Simulation summary

| formula | symmetry | method | result | experimental value |
|---|---|---|---|---|
| orthorhombic GaRh3Mg3 | Cmmm, no. 65 | r²SCAN | hull distance 28 meV atom⁻¹; cohesive energy per atom 4.04 eV atom⁻¹; total density of states (TDOS) at E_F 0.28 per eV per atom; unenhanced Sommerfeld coefficient γ 4.62 mJ/(mol K²); ρ 6.60 g/cm^3 | - |
| Sc4CuAl3 | P4/mmm | r²SCAN | hull distance 27 meV atom⁻¹; cohesive energy per atom 4.27 eV atom⁻¹; total density of states (TDOS) at E_F 0.58 per eV per atom; unenhanced Sommerfeld coefficient γ 11.04 mJ/(mol K²); ρ 3.59 g/cm^3 | - |
| cubic Ga4W | Im-3m, no. 229 | r²SCAN | hull distance 0.0 meV atom⁻¹; cohesive energy per atom 3.96 eV atom⁻¹; total density of states (TDOS) at E_F 0.04 per eV per atom; unenhanced Sommerfeld coefficient γ 0.55 mJ/(mol K²); ρ 7.70 g/cm^3; spin-orbit-corrected formation energy per atom -0.078 eV atom⁻¹ | - |
| orthorhombic Ga4RhCoY2 | Amm2, no. 38 | r²SCAN | hull distance 54 meV atom⁻¹; cohesive energy per atom 4.39 eV atom⁻¹; total density of states (TDOS) at E_F 0.64 per eV per atom; unenhanced Sommerfeld coefficient γ 12.16 mJ/(mol K²); ρ 7.25 g/cm^3 | - |
| orthorhombic Ti5Te | Cmmm, no. 65 | r²SCAN | hull distance 75 meV atom⁻¹; cohesive energy per atom 4.50 eV atom⁻¹; total density of states (TDOS) at E_F 0.75 per eV per atom; unenhanced Sommerfeld coefficient γ 10.62 mJ/(mol K²); ρ 5.69 g/cm^3; spin-orbit-corrected formation energy per atom -0.216 eV atom⁻¹ | - |
| cubic GaZnRhCo | F-43m, no. 216 | r²SCAN | hull distance 44 meV atom⁻¹; cohesive energy per atom 3.99 eV atom⁻¹; total density of states (TDOS) at E_F 0.25 per eV per atom; unenhanced Sommerfeld coefficient γ 2.32 mJ/(mol K²); ρ 9.66 g/cm^3 | - |
| monoclinic Ga4ZnAg | P2/c, no. 13 | r²SCAN | hull distance 114 meV atom⁻¹; cohesive energy per atom 2.52 eV atom⁻¹; total density of states (TDOS) at E_F 0.32 per eV per atom; unenhanced Sommerfeld coefficient γ 4.50 mJ/(mol K²); ρ 7.22 g/cm^3 | - |
| hexagonal Sn2Zn3Au2 | P6_3/mmc, no. 194 | r²SCAN | hull distance 60 meV atom⁻¹; cohesive energy per atom 2.63 eV atom⁻¹; total density of states (TDOS) at E_F 0.35 per eV per atom; unenhanced Sommerfeld coefficient γ 5.81 mJ/(mol K²); ρ 9.93 g/cm^3; spin-orbit-corrected formation energy per atom -0.106 eV atom⁻¹ | - |
| La2As | I4/mmm | r2SCAN+rVV10 | hull distance 38 meV atom⁻¹; cohesive energy per atom 5.03 eV atom⁻¹; total density of states (TDOS) at E_F 0.78 per eV per atom; unenhanced Sommerfeld coefficient γ 5.49 mJ/(mol K²); ρ 6.84 g/cm^3 | - |
| tetragonal MgY | P4/nmm, no. 129 | r²SCAN | hull distance 68 meV atom⁻¹; cohesive energy per atom 2.96 eV atom⁻¹; total density of states (TDOS) at E_F 0.83 per eV per atom; unenhanced Sommerfeld coefficient γ 3.90 mJ/(mol K²); ρ 3.34 g/cm^3 | - |
| cubic MnRb2I6 | Fm-3m, no. 225 | r2SCAN+U+rVV10 | hull distance 81 meV atom⁻¹; total density of states (TDOS) at E_F 0.54 per eV per atom; unenhanced Sommerfeld coefficient γ 11.43 mJ/(mol K²); ρ 4.69 g/cm^3; spin-orbit-corrected formation energy per atom -0.988 eV atom⁻¹ | - |
| orthorhombic Ir3RhTa4 | Pmmm, no. 47 | r²SCAN | hull distance 18 meV atom⁻¹; cohesive energy per atom 7.95 eV atom⁻¹; total density of states (TDOS) at E_F 0.70 per eV per atom; unenhanced Sommerfeld coefficient γ 13.12 mJ/(mol K²); ρ 18.46 g/cm^3; spin-orbit-corrected formation energy per atom -0.623 eV atom⁻¹ | - |
| tetragonal CoSr2AsN | P4/mmm, no. 123 | r²SCAN | hull distance 61 meV atom⁻¹; cohesive energy per atom 4.02 eV atom⁻¹; total density of states (TDOS) at E_F 0.63 per eV per atom; unenhanced Sommerfeld coefficient γ 7.40 mJ/(mol K²); ρ 5.03 g/cm^3 | - |
| monoclinic AuPtBa2 | P2_1/m, no. 11 | r²SCAN | hull distance 6 meV atom⁻¹; cohesive energy per atom 4.13 eV atom⁻¹; total density of states (TDOS) at E_F 0.55 per eV per atom; unenhanced Sommerfeld coefficient γ 5.24 mJ/(mol K²); ρ 8.78 g/cm^3; spin-orbit-corrected formation energy per atom -0.794 eV atom⁻¹ | - |
| monoclinic InCoTi2 | C2/m, no. 12 | r²SCAN | hull distance 84 meV atom⁻¹; cohesive energy per atom 4.37 eV atom⁻¹; total density of states (TDOS) at E_F 0.71 per eV per atom; unenhanced Sommerfeld coefficient γ 6.68 mJ/(mol K²); ρ 6.69 g/cm^3 | - |
| tetragonal Pd2SrAs2 | I4/mmm, no. 139 | r²SCAN | hull distance 3 meV atom⁻¹; cohesive energy per atom 3.98 eV atom⁻¹; total density of states (TDOS) at E_F 0.37 per eV per atom; unenhanced Sommerfeld coefficient γ 4.40 mJ/(mol K²); ρ 7.46 g/cm^3 | - |
| tetragonal PdNiLaAs2 | P4/nmm, no. 129 | r²SCAN | hull distance 0.0 meV atom⁻¹; cohesive energy per atom 4.69 eV atom⁻¹; total density of states (TDOS) at E_F 0.36 per eV per atom; unenhanced Sommerfeld coefficient γ 4.20 mJ/(mol K²); ρ 8.27 g/cm^3 | - |
| orthorhombic Zn5Ag4Sr2 | Fmmm, no. 69 | r²SCAN | hull distance 43 meV atom⁻¹; cohesive energy per atom 2.24 eV atom⁻¹; total density of states (TDOS) at E_F 0.49 per eV per atom; unenhanced Sommerfeld coefficient γ 12.5 mJ/(mol K²); ρ 6.77 g/cm^3 | - |
| hexagonal Y2CTe | P6_3/mmc, no. 194 | r²SCAN | hull distance 0.0 meV atom⁻¹; cohesive energy per atom 5.62 eV atom⁻¹; total density of states (TDOS) at E_F 0.09 per eV per atom; unenhanced Sommerfeld coefficient γ 0.84 mJ/(mol K²); ρ 5.87 g/cm^3; spin-orbit-corrected formation energy per atom -1.088 eV atom⁻¹ | - |
| orthorhombic AuMg2Sr | Cmcm, no. 63 | r²SCAN | hull distance 0.0 meV atom⁻¹; cohesive energy per atom 2.66 eV atom⁻¹; total density of states (TDOS) at E_F 0.51 per eV per atom; unenhanced Sommerfeld coefficient γ 4.76 mJ/(mol K²); ρ 5.29 g/cm^3; spin-orbit-corrected formation energy per atom -0.517 eV atom⁻¹ | - |
| orthorhombic Rh5SrSb3 | Cmcm, no. 63 | r²SCAN | hull distance 31 meV atom⁻¹; cohesive energy per atom 4.64 eV atom⁻¹; total density of states (TDOS) at E_F 0.47 per eV per atom; unenhanced Sommerfeld coefficient γ 10.08 mJ/(mol K²); ρ 8.90 g/cm^3; spin-orbit-corrected formation energy per atom -0.562 eV atom⁻¹ | - |
| MgRuRhSi | F-43m | r²SCAN | hull distance 16 meV atom⁻¹; cohesive energy per atom 5.16 eV atom⁻¹; total density of states (TDOS) at E_F 0.26 per eV per atom; unenhanced Sommerfeld coefficient γ 2.44 mJ/(mol K²); ρ 8.12 g/cm^3 | - |
| Ti3Sb | I4/mcm | r²SCAN | hull distance 78 meV atom⁻¹; cohesive energy per atom 4.52 eV atom⁻¹; total density of states (TDOS) at E_F 0.72 per eV per atom; unenhanced Sommerfeld coefficient γ 6.80 mJ/(mol K²); ρ 6.05 g/cm^3; spin-orbit-corrected formation energy per atom -0.365 eV atom⁻¹ | - |
| AlZr3C2 MAX phase | P6_3/mmc, no. 194 | r²SCAN | hull distance 18 meV atom⁻¹; cohesive energy per atom 6.84 eV atom⁻¹; total density of states (TDOS) at E_F 0.26 per eV per atom; unenhanced Sommerfeld coefficient γ 3.72 mJ/(mol K²); ρ 5.61 g/cm^3 | density = 5.77 g/cm³ (theoretical density from lattice parameters) |